At the r2SCAN level, Ni13Co2 [P-1, #2] shows a unit cell volume of 157.9 Å³ and a number of atoms in the cell of 15.
According to r2SCAN, Rb2AgInF6 [Fm-3m] has a cell volume V (Z = 4) of 701.4 Å³.
According to r2SCAN, Cu21IrRh6Mg14 [R-3, #148] has a unit cell volume (hexagonal axes, 126 atoms) of 1821 Å³.
At the PBEsol level, Ga2Hf5C3 [R-3m, #166] shows a volume of the unit cell (hexagonal axes) of 456.3 Å³ and a number of atoms in the cell of 30.
According to r2SCAN, In5GaN6 [Amm2, #38] has a cell volume (Z = 2) of 342.3 Å³.
At the PBEsol level, InFe2Re [Fm-3m, #225] shows a volume of the conventional unit cell of 214.6 Å³ and a number of atoms in the cell of 16.
According to MS0, Al2CrNb3Ge2 [P3m1, #156] (remark: not the ground state; doubtful) has a unit cell volume (Z = 1) of 133.2 Å³.
At the HISS level, Hf2Cu2GaSiAs2 [P-4m2] shows a volume of the unit cell (8 atoms) of 128.3 Å³.
According to r2SCAN, Tc2TiO6 [C2/m, #12] has a unit cell volume of 186.8 Å³, a number of formula units Z of 2 and a volume per atom of 10.38 Å³.
According to PBEsol, MgFe [P6/mmm] has a unit-cell volume of 96.60 Å³ and a number of formula units Z of 3.
According to r²SCAN+D3(BJ), ordered NbWS0.5Se3.5 [Pm, #6] has a cell volume V of 251.4 Å³, a number of atoms in the cell of 12 and a volume per atom of 20.95 Å³.
At the PBE level, Co2Sb3As3 [R-3] shows a unit cell volume (hexagonal axes, 48 atoms) of 988.8 Å³ and a volume per atom of 20.60 Å³.